Calculated properties

sulvanite-type Cu3TaS4 (space group P-43m), neutral Va(S) by r2SCAN+rVV10 → change in total cell magnetization due to one vacancy 0.00 μ_B
Rb2B11C (space group P4mm), neutral Va(Rb) by r2SCAN → change in total cell magnetization due to one vacancy 0.00 μ_B
LiSiBO4 (space group R3), neutral Va(Si) by r2SCAN → change in total cell magnetization due to one vacancy 0.00 μ_B